Computed values

- triclinic NiSe6I2 in P-1, No. 2: r2SCAN+rVV10 maximum eigenvalue of the hole effective-mass tensor 7.08 m0, separation ΔE between the top valence band and the next lower band at the hole band edge 0.49 eV, minimum energy separation to the next conduction band for states near the CBM 0.93 eV, smallest separation ΔE_min to the next band for near-edge hole states 0.18 eV